compound & space group & method & static refractive index n(0) & optical dielectric constant & index of refraction at 589 nm & birefringence in the long-wavelength limit & Δn at 589 nm & direct optical absorption onset E$_{onset}$ at 1 μm⁻¹ [eV] \\
\hline
Cs2Zn3SiAs4 & C222 & r2SCAN+rVV10 shifted to the HSE06 gap & 2.90 & 8.42 & 3.26 & 0.285 & 0.508 & 1.92 \\